Simulation summary

PbS in Cmcm, No. 63, temperature: 300, bands: hse06, doping: 19 / r2SCAN's bands fitted to HSE06's (with spin-orbit coupling) / Eg used (HSE06+SOC, < 0 for band overlap): 1.22 eV